Simulation summary

Sc2Al2Ge2C (I4/mmm)
functional: DFT (r2SCAN)
conventional cell volume: 225.7 Å³
number of atoms in the cell: 14

HfO<sub>4</sub>Sn (R-3m, rhombohedral)
functional: PET-MAD-S 1.6 (machine-learned potential)
unit cell volume (hexagonal axes): 194.6 Å³
number of formula units Z: 3

TaAgPtZn (I-4m2)
functional: hybrid DFT (HSE06)
remark: doubtful: it relaxed to a cell whose proportions differ from the given one's by over 8%
unit cell volume: 127.8 Å³
number of atoms in the cell: 8

C<sub>2</sub>Cs<sub>2</sub>Pt (P-3m1, trigonal)
functional: PET-OMAD-S (machine-learned potential)
cell volume V: 140.0 Å³
number of atoms in the cell: 5

demicheleite-(Cl) (BiClS) (Pnma, orthorhombic)
functional: PBE+D3(BJ)
volume of the unit cell: 302.5 Å³
number of atoms in the cell: 12

C<sub>3</sub>NbTaV<sub>2</sub> (R3m, rhombohedral)
functional: DFT (r2SCAN)
volume of the conventional unit cell (hexagonal axes, Z = 3): 233.7 Å³

PtAlGe (F-43m)
functional: DFT (PBEsol)
cell volume V (12 atoms): 207.5 Å³

tetragonal InTe (I4/mcm, tetragonal)
functional: DFT (PBE)
cell volume V (Z = 8): 538.9 Å³
volume per atom: 33.68 Å³

As<sub>6</sub>Co<sub>5</sub>FeGa<sub>6</sub>O<sub>18</sub>Sr<sub>12</sub> (C222, orthorhombic)
functional: DFT (PBEsol)
cell volume V (96 atoms): 1403 Å³

Ag<sub>2</sub>BaSb<sub>2</sub> (P4/nmm, tetragonal)
functional: r2SCAN+rVV10
cell volume: 267.9 Å³
number of atoms in the cell: 10

Ge<sub>5</sub>SSe<sub>4</sub> (I4/m, tetragonal)
functional: PET-OMat-S (machine-learned potential)
unit cell volume: 445.0 Å³
number of formula units Z: 2
volume per atom: 22.25 Å³

TeO2 (P42/mnm)
functional: DFT (r2SCAN)
cell volume: 86.82 Å³
number of atoms in the cell: 6

Ca<sub>3</sub>K<sub>2</sub>Rb<sub>2</sub>Sb<sub>4</sub>Sr (Fmm2, orthorhombic)
functional: DFT (PBEsol)
unit cell volume: 1921 Å³
number of formula units Z: 4

Cd<sub>4</sub>SSe<sub>2</sub>Te (I-4, tetragonal)
functional: DFT (PBEsol)
volume of the conventional unit cell: 457.8 Å³
number of atoms in the cell: 16

AlN<sub>5</sub>Sc<sub>4</sub> (P3m1, trigonal)
functional: DFT (r2SCAN)
cell volume: 114.2 Å³
number of formula units Z: 1

Be<sub>2</sub>Cl<sub>5</sub>Cs (C2, monoclinic)
functional: DFT (PBEsol)
volume of the unit cell (Z = 2): 401.8 Å³

Mg<sub>4</sub>RbTl<sub>5</sub> (P4/mmm, tetragonal)
functional: DFT (r2SCAN)
cell volume: 267.0 Å³
number of formula units Z: 1

CsO<sub>2</sub>Sc (P4/nmm, tetragonal)
functional: DFT (r2SCAN)
conventional cell volume (8 atoms): 155.4 Å³

PPd<sub>6</sub>Si<sub>2</sub> (P-6, hexagonal)
functional: DFT (r2SCAN)
unit cell volume: 127.9 Å³
number of atoms in the cell: 9

rutile O<sub>2</sub>W (P4<sub>2</sub>/mnm, tetragonal)
functional: PET-OMAD-S (machine-learned potential)
unit cell volume: 65.87 Å³
number of atoms in the cell: 6

Os<sub>4</sub>Si<sub>4</sub>Th<sub>3</sub> (I-43m, cubic)
functional: DFT (r2SCAN)
volume of the unit cell: 423.7 Å³
number of atoms in the cell: 22

Cl<sub>2</sub>O<sub>2</sub>Os (I4/mmm, tetragonal)
functional: r2SCAN+D3(BJ)
cell volume V: 192.0 Å³
number of formula units Z: 2

1T-CCl<sub>2</sub>Gd<sub>2</sub> (P-3m1, trigonal)
functional: HSE06+D3(BJ)
volume of the conventional unit cell (5 atoms): 108.5 Å³

Bi<sub>2</sub>O<sub>9</sub>Se<sub>3</sub> (P2<sub>1</sub>/c, monoclinic)
functional: DFT (r2SCAN)
cell volume (56 atoms): 874.7 Å³

Ag2HfSO6 (Fm-3m)
functional: PET-OMat-S (machine-learned potential)
unit cell volume (Z = 4): 431.8 Å³

C<sub>4</sub>HfTi<sub>3</sub> (Pm-3m, cubic)
functional: DFT (r2SCAN)
volume of the unit cell: 86.32 Å³
number of formula units Z: 1
volume per atom: 10.79 Å³

Cl<sub>3</sub>LiMg (R-3, rhombohedral)
functional: r2SCAN+rVV10
unit cell volume (hexagonal axes): 592.2 Å³
number of atoms in the cell: 30
volume per atom: 19.74 Å³

In<sub>3</sub>Pd<sub>2</sub> (P-3m1, trigonal)
functional: SCAN
unit cell volume (Z = 1): 98.35 Å³

AsNb<sub>2</sub>P (Pc, monoclinic)
functional: DFT (PBEsol)
unit cell volume (8 atoms): 130.7 Å³
volume per atom: 16.34 Å³

Na2In3Sn2Pb (Pmmm)
functional: DFT (PBE)
volume of the unit cell: 215.6 Å³
number of atoms in the cell: 8

InGa3Al2P6 (Cm)
functional: DFT (PBEsol)
unit cell volume: 504.8 Å³
number of formula units Z: 2

Cd<sub>4</sub>Hg<sub>7</sub>PdS<sub>4</sub>Te<sub>8</sub> (P1, triclinic)
functional: r2SCAN+rVV10
unit cell volume: 734.4 Å³
number of formula units Z: 1